Calculated properties

DFT (r2SCAN) predicts that InBrF2 (P42/mnm) has a net magnetic moment of 0.00 μB/formula unit.
DFT (r2SCAN) gives As2NiRb2 (Cmcm) a net magnetic moment of 0.00 μB/formula unit.
v2-sregTM gives PdNi2Cd (P4/mmm) (remark: another spin order may be lower) a net magnetic moment of 1.15 μB/formula unit.
DFT (r2SCAN) gives Fe2OSe (R-3m) (remark: not the ground state) a net magnetic moment of 7.39 μB/formula unit.